Simulation summary

Calculations on ordered AuIn0.5Ga1.5 (space group P-1) with r2SCAN yield a PDOS(EF) of gold 5d orbitals per eV per atom of Au of 0.078, a PDOS(EF) of indium 5s orbitals per eV per atom of In of 0.13, a PDOS(EF) of indium 5p orbitals per eV per atom of In of 0.29, a PDOS(EF) of gallium 4s orbitals per eV per atom of Ga of 0.091 and a PDOS(EF) of gallium 4p orbitals per eV per atom of Ga of 0.29.
With r2SCAN, we obtain for RhScSi2 (space group Pnma) a G of 93.3 GPa, a Young's modulus of elasticity of 232 GPa, a Poisson's ratio (μ) of 0.24, a ρ of 5.61 g/cm^3, an inverse volume compressibility of 150 GPa and a universal elastic anisotropy (AU) of 0.17. Experiment gives RhScSi2 (Pnma) a density of 5.62 g/cm³ (ordered YZn3 type, from lattice constants, X-ray diffraction).
With r2SCAN+rVV10, we obtain for Si2N3H (space group P63/m) a ρ of 2.23 g/cm^3, an energy above the convex hull of competing phases of 68 meV/atom and a crystal binding energy relative to isolated atoms of 5.46 eV atom⁻¹.
With r2SCAN, we obtain for Heusler AlCu2Ti (+2.4% biaxial strain in (111), no Poisson relaxation) a nearest-neighbor distance averaged over all atoms of 2.585 Å, a shortest Ti nearest-neighbour distance of 2.603 Å and a longest Ti–X distance (X = first-shell neighbor) of 2.642 Å.
With PBEsol, we obtain for Ga substituting for Te in α-TeO2 (space group P41212) (1 in 8) (remark: doubtful: the moment doesn't fit the electron count, so bands are partly filled on this k-mesh) a total spin moment ms of the cell of 0.724 μB and a highest spin magnetic moment among all atomic sites of 0.053 μB.
Calculations on Ca2InRh (space group Cm) with r2SCAN+rVV10 yield a mean atomic volume of 26.3 Å^3/atom.
With r2SCAN, we obtain for Au3BiSn4Sr2 (space group P-4m2) a D(EF) of 0.35 per eV per atom.
Calculations on MoS2Se6Ti2W (space group Pmm2) (+1% biaxial strain parallel to (010)) with r2SCAN+D3(BJ) (remark: without LO-TO splitting) yield a top zone-centre optical mode of 384 1/cm.
Calculations on holes in CdIn2Se4 (space group I-42m) with HSE06 with spin–orbit coupling yield a (PF/τ)_max (300 K) of 7.8 ×10¹⁰ W/(m K² s), a (PF/τ)_max (600 K) of 27 ×10¹⁰ W/(m K² s) and a (PF/τ)_max (900 K) of 49 ×10¹⁰ W/(m K² s).
With r2SCAN+rVV10, we obtain for LuNaP2Se6 (space group P-31c) an energy spacing of the two uppermost valence bands of 0.00 eV.
Calculations on ZnIn4Ga3 (space group C2/m) with r2SCAN yield a zz component of the Zn electric-field-gradient tensor in its principal axis system of -2.21 ×10²¹ V/m², an asymmetry parameter η of the Zn EFG tensor of 0.79, an abs(CQ) for Zn of 6.51 MHz and a maximum zinc nuclear quadrupole resonance (NQR) frequency of 1.78 MHz.
With r2SCAN+rVV10 with HSE06 band edges, we obtain for P42/mnm SnO2(101) on P-31m BaSb2O6(11-20) a valence band step from BaSb2O6 to SnO2 of 1.14 eV and a conduction band step from BaSb2O6 to SnO2 of -0.875 eV.
With r2SCAN, we obtain for Hf5PdZn4 (space group P4/mmm) a zz component of the Pd electric-field-gradient tensor in its principal axis system of -6.19 ×10²¹ V/m², an asymmetry parameter η of the Pd EFG tensor of 0.00, an abs(CQ) for Pd of 98.7 MHz and a maximum palladium nuclear quadrupole resonance (NQR) frequency of 29.6 MHz.
With PBEsol, we obtain for D03 Mg3Y (space group Fm-3m) a λ of 0.259 and an electron MFP at 300 K of 10.40 nm.
With r2SCAN+rVV10, we obtain for C21H14O2S (space group P2_1) a theoretical Eg^dir of 1.20 eV.
With r2SCAN, we obtain for Ge3Ta2Zr (space group Pbam) a net spin moment of 0.00 μ_B/atom.